Simulation summary

compound & symmetry & case & method & calculated band gap [eV] \\
\hline
tetragonal In3AuBa & I4mm & (110)-plane biaxial strain: +2%, cell clamped out of plane & HSE06 & 0.00 \\
orthorhombic Pb2GeSSe2 & Imm2 & with the lattice vectors of Pb2SnSSe2 & r2SCAN & 0.72 \\